Calculated properties

La3Ir2Ge4 [C2/m]
functional: DFT (r2SCAN)
energy above hull: 34 meV/atom
cohesive energy: 5.52 eV/atom
states at Fermi level: 0.40 per eV per atom
unenhanced Sommerfeld coefficient: 8.55 mJ/(mol K²)
density: 9.01 g/cm³
formation energy with spin-orbit coupling: -0.900 eV/atom

YTeO4F [C2/m]
functional: DFT (r2SCAN)
vibrational entropy (50 K): 17.5 J/(mol K)
vibrational entropy (100 K): 52.5 J/(mol K)
vibrational entropy (200 K): 118.3 J/(mol K)
vibrational entropy (298 K): 168.7 J/(mol K)
vibrational entropy (600 K): 274.4 J/(mol K)
vibrational entropy (1000 K): 359.1 J/(mol K)